Computed values

[rVV10] C6H4Br2O2Se [#7], at p = 1.5 GPa (remark: doubtful): directionally averaged hole effective mass (harmonic mean) = 3.967 m₀
[mBJ] Al2NP [#156] (remark: doubtful): directionally averaged hole effective mass (harmonic mean) = 0.457 m₀
[PBEsol+D3] C6H6BrN [P21/m], at 1.5 GPa (remark: doubtful): directionally averaged hole effective mass (harmonic mean) = 3.687 m₀
[LAK] Rb3LaBr6 [#148] (remark: doubtful): directionally averaged hole effective mass (harmonic mean) = 5.549 m₀
[DFT-HSE06] MgPb4SSe4 [#87], +0.5% (001) biaxial strain: directionally averaged hole effective mass (harmonic mean) = 0.216 m₀, E_strain = 0.519 meV/atom, mean in-plane stress σ∥ (positive = tensile) = 0.640 GPa
[BLYP] ZrPt2O6 [#162] (remark: doubtful): directionally averaged hole effective mass (harmonic mean) = 2.317 m₀
[MGGAC] Ba2ZnO3 [#71], +2% uniaxial strain parallel to [100] (remark: doubtful): directionally averaged hole effective mass (harmonic mean) = 1.669 m₀
[DFT-PBEsol] K3F2Br [#71] (remark: doubtful): directionally averaged hole effective mass (harmonic mean) = 1.418 m₀